{"compound": "orthorhombic Ru₅Si₃ (110) grown on cubic ScAuSn (110)", "method": "r2SCAN+rVV10", "minimum interfacial distance [Å]": 2.53, "dipole potential step across the interface [eV]": 0.43}